{"compound": "Sc3AuGe3", "space_group": "C2/m, No. 12", "method": "r2SCAN", "L* (CIELAB colour)": 75, "a*": 0.00, "b*": 1, "chroma in the CIE L*a*b* colour space": 1}
{"compound": "CuZn2Al", "space_group": "Pmmn", "method": "r2SCAN", "average QTAIM charge of Cu [e]": -0.60, "average QTAIM charge of Zn [e]": -0.25, "average QTAIM charge of Al [e]": 1.10}
{"compound": "Sr4RuO6", "space_group": "R-3c, No. 167", "method": "r2SCAN", "net magnetization [μ_B/atom]": 0.00}
{"compound": "CuTi2Te4", "space_group": "Fd-3m", "method": "r²SCAN with spin–orbit coupling", "spin magnetization μ₀M [T]": 0.07}
{"compound": "LiHgBi(301) slab", "space_group": "Pnma, No. 62", "method": "r²SCAN+D4", "surface formation energy [J/m²]": 0.40}
{"compound": "Pt7Zn12", "space_group": "Pbam", "method": "r2SCAN", "Bader volume averaged over Pt sites [Å³]": 19.7, "Bader volume averaged over Zn sites [Å³]": 11.6}
{"compound": "MgCdRh8Zn4Ge2", "space_group": "I4/mmm", "method": "r2SCAN", "bulk modulus K [GPa]": 185}
{"compound": "Sc8C3S4F", "space_group": "R-3m, No. 166", "method": "r2SCAN", "bulk modulus K [GPa]": 120}
{"compound": "Ca(PF6)2", "space_group": "P-4m2", "method": "r²SCAN+rVV10", "crystallographic density Dx [g/cm^3]": 2.88, "decomposition energy (negative if stable) [meV/atom]": 21, "cohesive energy Ec [eV atom⁻¹]": 4.45}
{"compound": "Gd2Fe17N3", "space_group": "R-3m, No. 166", "method": "r2SCAN", "bulk modulus K [GPa]": 154}
{"compound": "CaY3Au4", "space_group": "R-3m, No. 166", "method": "r2SCAN", "remark": "metallic, and in good metals electrons carry most of the heat", "Pugh's ratio B/G": 2.78, "speed of longitudinal sound waves [km s⁻¹]": 3.54, "transverse wave speed cT [km s⁻¹]": 1.74, "average elastic wave velocity vm [km s⁻¹]": 1.96, "Debye temperature θD [K]": 205, "κL,min [W m⁻¹ K⁻¹]": 0.48}
{"compound": "Ni8Pt2Ge", "space_group": "C2/m", "method": "r2SCAN", "net magnetization [μ_B/atom]": 0.45}
{"compound": "Na2CdSnBr6", "space_group": "R3, No. 146", "system": "neutral interstitial Br (Br_i), 30-atom supercell", "method": "HSE06", "calculated largest gap near EF [eV]": 1.849, "calculated highest occupied to lowest unoccupied eigenvalue gap [eV]": 0.634, "total spin magnetic moment of the cell [μB]": 1, "maximum spin magnetic moment on a single atom [μB]": 0.256}
{"compound": "K2Li2NpSe4", "space_group": "C2/m", "method": "r²SCAN+rVV10", "size of the Li NMR quadrupolar coupling CQ [MHz]": 0.029, "highest nuclear quadrupole resonance frequency of lithium [MHz]": 0.015}
{"compound": "beta-tridymite SiO2", "space_group": "P63/mmc, No. 194", "system": "strained +1.5% in shear between [11-20] and [0001]", "method": "PBEsol", "E(ε) − E(0) [meV/atom]": 0.517, "shearing stress [GPa]": 0.658}
{"compound": "Pb3Sc4O9", "space_group": "R-3, No. 148", "system": "constrained to the Ba3Sc4O9 lattice", "method": "MACE-MPA-0 (machine-learned potential)", "frequency of the lowest Γ-point optical mode (negative values denote imaginary frequencies) [cm-1]": -125.1}